Simulation summary

Calculations on holes in rock-salt PbSe (space group Fm-3m) with HSE06 with spin–orbit coupling yield a Seebeck coefficient at 300 K (doping 1e+18 per cm³) of 250 μV/K, a Seebeck coefficient at 300 K (doping 1e+19 per cm³) of 115 μV/K and a Seebeck coefficient at 300 K (doping 1e+20 per cm³) of 53 μV/K.
With HSE06 with spin–orbit coupling, we obtain for electrons in GeSe (space group R-3m) a Seebeck coefficient at 300 K (doping 1e+18 per cm³) of -341 μV/K, a Seebeck coefficient at 300 K (doping 1e+19 per cm³) of -317 μV/K, a Seebeck coefficient at 300 K (doping 1e+20 per cm³) of -142 μV/K and a Seebeck coefficient at 300 K (doping 1e+21 per cm³) of -38 μV/K.
With r²SCAN with spin–orbit coupling, we obtain for electrons in Ca3CrN4 (space group Pnma) a Seebeck coefficient at 300 K (doping 1e+18 per cm³) of -579 μV/K, a Seebeck coefficient at 300 K (doping 1e+19 per cm³) of -381 μV/K, a Seebeck coefficient at 300 K (doping 1e+20 per cm³) of -191 μV/K and a Seebeck coefficient at 300 K (doping 1e+21 per cm³) of -60 μV/K.
Calculations on electrons in O7TaY3 (space group Cmcm) with r²SCAN with spin–orbit coupling yield a Seebeck coefficient at 300 K (doping 1e+18 per cm³) of -628 μV/K, a Seebeck coefficient at 300 K (doping 1e+19 per cm³) of -431 μV/K, a Seebeck coefficient at 300 K (doping 1e+20 per cm³) of -244 μV/K and a Seebeck coefficient at 300 K (doping 1e+21 per cm³) of -85 μV/K.
Calculations on holes in O3W (space group P4/nmm) with HSE06 with spin–orbit coupling yield a Seebeck coefficient at 300 K (doping 1e+18 per cm³) of 656 μV/K, a Seebeck coefficient at 300 K (doping 1e+19 per cm³) of 457 μV/K, a Seebeck coefficient at 300 K (doping 1e+20 per cm³) of 259 μV/K and a Seebeck coefficient at 300 K (doping 1e+21 per cm³) of 75 μV/K.
With r²SCAN with spin–orbit coupling, we obtain for electrons in YAgSn (space group P63mc) (remark: The undoped crystal's own electrons and holes change the coefficient by 10 μV/K or more up to 10²¹ per cm³ at 300 K, up to 10²¹ at 600 K and up to 10²¹ at 900 K, and the second set's often at heavier doping and lower temperature too. Those values hang on the overlap, and on giving electrons and holes the same relaxation time. r2SCAN can close a real gap. HSE06 gives these bands no gap) a Seebeck coefficient at 300 K (doping 1e+18 per cm³) of -15 μV/K, a Seebeck coefficient at 300 K (doping 1e+19 per cm³) of -15 μV/K, a Seebeck coefficient at 300 K (doping 1e+20 per cm³) of -15 μV/K and a Seebeck coefficient at 300 K (doping 1e+21 per cm³) of -15 μV/K.
With r²SCAN with spin–orbit coupling, we obtain for holes in GeHfTe (space group P4/nmm) (remark: The undoped crystal's own electrons and holes change the coefficient by 10 μV/K or more up to 10²¹ per cm³ at 300 K, up to 10²¹ at 600 K and up to 10²¹ at 900 K, and the second set's often at heavier doping and lower temperature too. Those values, of which some even have their sign reversed, hang on the overlap, and on giving electrons and holes the same relaxation time. r2SCAN can close a real gap. HSE06 gives these bands no gap) a Seebeck coefficient at 300 K (doping 1e+20 per cm³) of -4 μV/K.
With HSE06 with spin–orbit coupling, we obtain for holes in MgNb4O10 (space group P1) a Seebeck coefficient at 300 K (doping 1e+18 per cm³) of 690 μV/K, a Seebeck coefficient at 300 K (doping 1e+19 per cm³) of 492 μV/K, a Seebeck coefficient at 300 K (doping 1e+20 per cm³) of 296 μV/K and a Seebeck coefficient at 300 K (doping 1e+21 per cm³) of 118 μV/K.
With HSE06 with spin–orbit coupling, we obtain for holes in LaOS (space group Cmce) a Seebeck coefficient at 300 K (doping 1e+18 per cm³) of 553 μV/K, a Seebeck coefficient at 300 K (doping 1e+19 per cm³) of 354 μV/K, a Seebeck coefficient at 300 K (doping 1e+20 per cm³) of 159 μV/K and a Seebeck coefficient at 300 K (doping 1e+21 per cm³) of 24 μV/K.
With r²SCAN with spin–orbit coupling, we obtain for holes in HfZrS6 (space group Pm) a Seebeck coefficient at 300 K (doping 1e+18 per cm³) of 607 μV/K, a Seebeck coefficient at 300 K (doping 1e+19 per cm³) of 410 μV/K, a Seebeck coefficient at 300 K (doping 1e+20 per cm³) of 224 μV/K and a Seebeck coefficient at 300 K (doping 1e+21 per cm³) of 83 μV/K.
With r²SCAN with spin–orbit coupling, we obtain for electrons in TlHP2O7 (space group P21/c) a Seebeck coefficient at 300 K (doping 1e+18 per cm³) of -418 μV/K, a Seebeck coefficient at 300 K (doping 1e+19 per cm³) of -226 μV/K and a Seebeck coefficient at 300 K (doping 1e+20 per cm³) of -76 μV/K.
With HSE06 with spin–orbit coupling, we obtain for holes in O6PSrV (space group P21/c) (remark: The holes are so heavy that they may hop rather than move in bands, which the calculation assumes) a Seebeck coefficient at 300 K (doping 1e+18 per cm³) of 671 μV/K, a Seebeck coefficient at 300 K (doping 1e+19 per cm³) of 473 μV/K, a Seebeck coefficient at 300 K (doping 1e+20 per cm³) of 278 μV/K and a Seebeck coefficient at 300 K (doping 1e+21 per cm³) of 109 μV/K.